First-principles data

Ag2ZrF6 in P-31m | SevenNet-l3i5 (machine-learned potential) | volume of the conventional unit cell (9 atoms) 149.9 Å³
Ag2Au3Zn3 in P4mm | r²SCAN | unit-cell volume (Z = 1) 128.4 Å³
Na3Ca2AmO6 in C2/m | r²SCAN | unit cell volume 326.4 Å³ | number of atoms in the cell 24
galena (PbS) in Fm-3m | PBEsol | unit cell volume (8 atoms) 205.6 Å³
AlCNb2 MAX phase in P63/mmc | PBEsol | cell volume V (Z = 2) 114.3 Å³
C2CoLu in Amm2 | r²SCAN | volume of the unit cell 90.16 Å³ | number of atoms in the cell 8
barium metatantalate in C2/m | SevenNet-l3i5 (machine-learned potential) | volume of the conventional unit cell (Z = 2) 290.8 Å³
Cs2HgS2 in C2/m | PBEsol | cell volume V 381.3 Å³ | number of formula units Z 2 | volume per atom 38.13 Å³
Cl6Cu2Zr in P-3 | HSE06+D3 | cell volume (Z = 1) 201.8 Å³
Sn3Ge4 in R-3m | r²SCAN | volume of the conventional unit cell (hexagonal axes) 1174 Å³ | number of atoms in the cell 42
BST 50/50 in Amm2 | PBEsol | cell volume V 246.3 Å³ | number of atoms in the cell 20
Bi4PO4Cl in C2/m | MACE-MPA-0 (machine-learned potential) | volume of the unit cell (20 atoms) 404.7 Å³
Y4GaN5 in Pmn21 | r²SCAN | cell volume (Z = 4) 564.0 Å³
Al2Li2S5Zn in C2 | r²SCAN | unit cell volume 393.4 Å³ | number of atoms in the cell 20
Au3MgZr2 in P4/mmm | mBEEF | cell volume (6 atoms) 110.8 Å³ | volume per atom 18.46 Å³
F2KNi in P4/mmm | r²SCAN+U | unit cell volume (4 atoms) 59.24 Å³
AlInN2 in R-3m | PET-OMat-S (machine-learned potential) | volume of the unit cell (hexagonal axes) 128.3 Å³ | number of formula units Z 3
ilmenite sodium metabismuthate | BLYP | volume of the unit cell (hexagonal axes) 469.2 Å³ | number of atoms in the cell 30
BeHgS2 in I-42d | MACE-MPA-0+D3(BJ) (machine-learned potential) | cell volume V (Z = 4) 298.6 Å³
Co2NiSi3Ti3 in P3m1 | r²SCAN | cell volume V (9 atoms) 128.8 Å³
AlInPSb in P3m1 | MACE-MPA-0 (machine-learned potential) | unit cell volume 110.1 Å³ | number of formula units Z 1
NbNi3Se5 in P4/mmm | r²SCAN+rVV10 | conventional cell volume (9 atoms) 152.7 Å³
AlCuGaNi in F-43m | r²SCAN | unit-cell volume (16 atoms) 197.1 Å³
Mo2RhCo in Pmmm | r²SCAN | cell volume V 54.52 Å³ | number of formula units Z 1 | volume per atom 13.63 Å³